[r²SCAN] ordered Sn0.25Ge0.25Si0.5 [R32]: unit cell volume (hexagonal axes) = 6022 Å³, number of atoms in the cell = 240
[PET-OMAD-S (machine-learned potential)] PbMg2Se2Te [P3m1]: unit cell volume (Z = 1) = 147.3 Å³
[r²SCAN+rVV10] TlAsS2 [Cc]: unit cell volume (Z = 4) = 420.3 Å³
[SevenNet-0 (machine-learned potential)] Zr2N [P-31m]: unit cell volume (9 atoms) = 145.5 Å³
[r²SCAN] MoCuO4 [Cmcm]: unit cell volume = 306.2 Å³, number of atoms in the cell = 24
[GGA-PBEsol] AgCs2SbCl6 double perovskite: unit cell volume = 1180 Å³, number of atoms in the cell = 40
[r²SCAN+rVV10] YBaLiO3 [Cmcm]: unit cell volume (24 atoms) = 347.0 Å³
[r²SCAN] InPt7Sb2 [I4/mmm]: unit cell volume (20 atoms) = 361.2 Å³
[PET-OMat-S (machine-learned potential)] Ir4LaCaP4 [P4/mmm]: unit cell volume = 170.6 Å³, number of atoms in the cell = 10
[SevenNet-l3i5+D3(BJ) (machine-learned potential)] scheelite-type HfGeO4: unit cell volume (24 atoms) = 249.8 Å³, volume per atom = 10.41 Å³
[GGA-PBEsol] Cu2CoZr [I4/mmm]: unit cell volume = 105.7 Å³, number of formula units Z = 2
[HISS] Hg2OS [Cm]: unit cell volume (Z = 4) = 331.8 Å³
[GGA-PBEsol] NiPdP [P-62m]: unit cell volume (9 atoms) = 110.2 Å³
[PET-OMAD-S (machine-learned potential)] Zr2CN [C2/m]: unit cell volume = 196.0 Å³, number of atoms in the cell = 16
[r²SCAN] GaPd12Hf3 [P4/mmm]: unit cell volume = 248.2 Å³, number of atoms in the cell = 16
[r²SCAN+U] WLu2O6 [P2/c]: unit cell volume (36 atoms) = 429.5 Å³